AuCuAl [P3m1, #156] / MACE-MPA-0 (machine-learned potential) / cell volume V (3 atoms) 45.04 Å³
Ag$_2$Ga$_2$SeS$_3$ [C2, #5] / DFT-r2SCAN / cell volume 357.0 Å³ / number of formula units Z 2
InSe [Pnnm] / DFT-r2SCAN (remark: doubtful: it relaxed to a cell whose proportions differ from the given one's by over 8%) / cell volume (Z = 4) 221.9 Å³
Hg$_2$SSe [P3m1, #156] / PET-MAD-S 1.6 (machine-learned potential) / volume of the unit cell 111.8 Å³ / number of atoms in the cell 4 / volume per atom 27.95 Å³
Ba$_2$YZrO$_6$ [C2/m, #12] / DFT-PBEsol / unit cell volume (20 atoms) 310.2 Å³
Au3Pb [Pmmn] / DFT-PBEsol / unit cell volume (8 atoms) 163.6 Å³
Mg$_2$BC$_2$ [I4/mmm, #139] / DFT-HSE06 / volume of the unit cell (Z = 2) 115.0 Å³ / volume per atom 11.50 Å³
NaGa$_2$ [P6/mmm, #191] / DFT-r2SCAN / unit cell volume 60.78 Å³ / number of atoms in the cell 3 / volume per atom 20.26 Å³
KIr$_2$BeB [I4mm, #107] / DFT-r2SCAN / unit cell volume (10 atoms) 186.7 Å³ / volume per atom 18.67 Å³
FeCu$_2$ [P2$_1$/m, #11] / EAM (force field) (remark: not the ground state) / cell volume V 71.57 Å³ / number of atoms in the cell 6
Pd$_7$Se$_2$ [P2$_1$/c, #14] / DFT-PBEsol / unit-cell volume (18 atoms) 275.9 Å³ / volume per atom 15.33 Å³
LuWO$_4$ [P2/c, #13] / r2SCANh / unit cell volume (12 atoms) 140.3 Å³
BaAgO$_2$ [Cmcm, #63] / DFT-r2SCAN / cell volume 289.6 Å³ / number of atoms in the cell 16
Ti4TaPd3 [P4/mmm] / DFT-HSE06 / cell volume V (8 atoms) 127.8 Å³
CsSmSiS$_4$ [P2$_1$2$_1$2$_1$, #19] / r2SCAN+rVV10 / volume of the conventional unit cell (28 atoms) 754.3 Å³
Ga$_2$GeO$_5$ [C2/m, #12] / DFT-r2SCAN / unit cell volume 313.0 Å³ / number of formula units Z 4 / volume per atom 9.780 Å³